- Co$_3$Ni in Pmmn: PBEsol+DMFT electronic specific-heat coefficient γ 80.48 mJ/(mol K²)
- Ti$_2$ZnO in Cmcm: PBEsol+DMFT electronic specific-heat coefficient γ 10.684 mJ/(mol K²)
- W$_2$VSnS$_8$ in Imm2, -2.25% (010) biaxial strain, out-of-plane dimension fixed: PBEsol+DMFT electronic specific-heat coefficient γ 37.50 mJ/(mol K²)
- Pt2Mo-type VNi2 in Immm: PBEsol+DMFT electronic specific-heat coefficient γ 8.529 mJ/(mol K²)
- Pt$_4$NiCu$_5$ in C2/m, (100) surface plane, d$_{slab}$ = 13.0 Å: PBEsol+DMFT electronic specific-heat coefficient γ 34.23 mJ/(mol K²)
- Ti$_6$C in P$\bar{3}$1m: PBEsol+DMFT electronic specific-heat coefficient γ 13.678 mJ/(mol K²)
- Fe$_7$Ni in Fm$\bar{3}$m: PBEsol+DMFT (remark: not the ground state) electronic specific-heat coefficient γ 149.92 mJ/(mol K²)
- CaNbB4 in P6/mmm, (11-20) surface, 4.6 Å film: PBEsol+DMFT electronic specific-heat coefficient γ 3.846 mJ/(mol K²)
- NbAl$_2$Co in Fmmm: PBEsol+DMFT electronic specific-heat coefficient γ 17.804 mJ/(mol K²)
- W$_2$CoIr$_3$ in R$\bar{3}$m, constrained to the Nb$_2$CoIr$_3$ lattice: PBEsol+DMFT electronic specific-heat coefficient γ 32.886 mJ/(mol K²)
- Ir$_2$CoPt in P4mm, (110) surface plane, d$_{slab}$ = 5.7 Å: PBEsol+DMFT electronic specific-heat coefficient γ 29.936 mJ/(mol K²)
- HfCo$_8$ in I4/mmm: PBEsol+DMFT electronic specific-heat coefficient γ 107.10 mJ/(mol K²)
- VCu2, (101) film, about 10 Å thick ({331} on the underlying cubic axes), with Ag for the outermost Cu: PBEsol+DMFT electronic specific-heat coefficient γ 11.898 mJ/(mol K²)
- SrCaIrRh3 in R3m, +3% biaxial strain in the (11-20) plane, other dimensions held: PBEsol+DMFT electronic specific-heat coefficient γ 22.056 mJ/(mol K²)
- CaNiCuSi$_2$ in I$\bar{4}$m2: PBEsol+DMFT electronic specific-heat coefficient γ 6.525 mJ/(mol K²)
- ZrNbSi$_2$Bi$_2$ in P4mm, under uniaxial strain of -2.4% in the [001] direction: PBEsol+DMFT electronic specific-heat coefficient γ 4.620 mJ/(mol K²)
- V$_2$Ir$_3$Zn in P4/mmm, P = 4.5 GPa: PBEsol+DMFT electronic specific-heat coefficient γ 15.864 mJ/(mol K²)
- CoNi$_2$Sn$_3$ in P$\bar{3}$m1: PBEsol+DMFT electronic specific-heat coefficient γ 7.740 mJ/(mol K²)
- WRu$_4$Al$_3$ in I4/mmm: PBEsol+DMFT electronic specific-heat coefficient γ 5.376 mJ/(mol K²)
- Ta$_4$Mo in R$\bar{3}$m: PBEsol+DMFT electronic specific-heat coefficient γ 14.375 mJ/(mol K²)
- Co$_2$Al$_3$ in P$\bar{3}$m1: PBEsol+DMFT electronic specific-heat coefficient γ 13.780 mJ/(mol K²)
- Mn$_2$Fe$_2$Ni$_3$ in R3m: PBEsol+DMFT electronic specific-heat coefficient γ 75.32 mJ/(mol K²)
- Ni$_5$GeS$_2$ in I4/mmm, free-standing 2D crystal, 2L: PBEsol+DMFT electronic specific-heat coefficient γ 16.864 mJ/(mol K²)
- Ti4CoBi2 in I4/mcm: PBEsol+DMFT electronic specific-heat coefficient γ 9.639 mJ/(mol K²)